Simulation summary

Formula & Symmetry & Theory & Reflectance (450 nm) [%] & Reflectance (550 nm) [%] & Reflectance (633 nm) [%] & Reflectance (650 nm) [%] \\
\hline
Sc6PdCu5 & Cmmm & DFT-r2SCAN & 27 & 39 & 52 & 54 \\
TiMnCoRh & #216 & DFT-r2SCAN & 62 & 61 & 56 & 55 \\
Y$_{2}$RhAgGa$_{4}$ & #38 & DFT-r2SCAN & 46 & 49 & 54 & 54 \\
Sc$_{4}$Pt$_{5}$Zn & #123 & DFT-r2SCAN & 29 & 48 & 60 & 62 \\
TiTa$_{3}$ & #123 & DFT-r2SCAN & 41 & 35 & 58 & 63 \\
Mg$_{2}$Ag$_{5}$Ga$_{5}$ & #12 & DFT-r2SCAN & 76 & 77 & 77 & 78 \\
Ti$_{2}$Ni$_{2}$SnSb & #160 & DFT-r2SCAN & 53 & 51 & 50 & 49 \\
Y2AgAu3 & P4mm & DFT-r2SCAN & 48 & 48 & 57 & 58 \\
Ag$_{2}$GeTe$_{3}$ & #44 & r2SCAN+rVV10 & 31 & 28 & 27 & 27 \\
Ca2Ir2Ga3 & C2/m & DFT-r2SCAN & 40 & 47 & 54 & 54 \\
HoCuSi & #194 & DFT-r2SCAN & 31 & 52 & 63 & 62 \\
Rh$_{2}$AuSn$_{2}$ & #127 & DFT-r2SCAN & 44 & 48 & 44 & 44 \\
La3IrAg2 & Cmmm & DFT-r2SCAN & 49 & 52 & 49 & 49 \\
FeRuPtGa & #216 & DFT-r2SCAN & 58 & 52 & 53 & 53 \\
Mg$_{3}$NbPt$_{12}$ & #123 & DFT-r2SCAN & 62 & 65 & 66 & 67 \\
GeSe$_{2}$F$_{5}$ & #12 & r2SCAN+rVV10 & 13 & 12 & 11 & 11 \\
PdCu$_{4}$Au$_{5}$ & #123 & DFT-r2SCAN & 53 & 63 & 70 & 72 \\
Hf$_{5}$In$_{3}$ & #123 & DFT-r2SCAN & 49 & 53 & 53 & 52 \\
YNi$_{2}$Sb$_{2}$ & #129 & DFT-r2SCAN & 47 & 52 & 53 & 53 \\
CaMg$_{2}$Ga$_{2}$ & #12 & DFT-r2SCAN & 62 & 60 & 57 & 55 \\
HfCrSi & P-62m & DFT-r2SCAN & 48 & 51 & 53 & 54 \\
Sc2MgO & R3m & DFT-r2SCAN & 49 & 54 & 56 & 58 \\
Mg$_{8}$Ag$_{2}$Al & #44 & DFT-r2SCAN & 83 & 82 & 82 & 82 \\
La$_{2}$Mg$_{4}$PdAu & #38 & DFT-r2SCAN & 62 & 64 & 64 & 64 \\